Calculated properties

PaPtO₅ (space group C2/c) by r²SCAN -> ΔE_hull 123 meV atom⁻¹, energy of cohesion 5.82 eV atom⁻¹, density of states at the Fermi energy 0.42 per eV per atom, bare linear specific-heat coefficient γb 6.86 mJ/(mol K²), ρ_calc 8.72 g cm⁻³, heat of formation with spin-orbit effects included -2.115 eV atom⁻¹
Sn₃Ca₃Sr₄N₂ (space group Cmmm) by r²SCAN -> ΔE_hull 2 meV atom⁻¹, energy of cohesion 3.60 eV atom⁻¹, density of states at the Fermi energy 0.07 per eV per atom, bare linear specific-heat coefficient γb 1.9 mJ/(mol K²), ρ_calc 4.40 g cm⁻³, heat of formation with spin-orbit effects included -0.871 eV atom⁻¹
Cu₂Mg₆La (space group P4/mmm) by r²SCAN -> ΔE_hull 46 meV atom⁻¹, energy of cohesion 2.52 eV atom⁻¹, density of states at the Fermi energy 0.55 per eV per atom, bare linear specific-heat coefficient γb 11.61 mJ/(mol K²), ρ_calc 3.49 g cm⁻³
Ag2CuTeSe4 (space group I-4) by r²SCAN+rVV10 -> ΔE_hull 112 meV atom⁻¹, energy of cohesion 2.97 eV atom⁻¹, density of states at the Fermi energy 0.55 per eV per atom, bare linear specific-heat coefficient γb 10.40 mJ/(mol K²), ρ_calc 5.80 g cm⁻³, heat of formation with spin-orbit effects included 0.006 eV atom⁻¹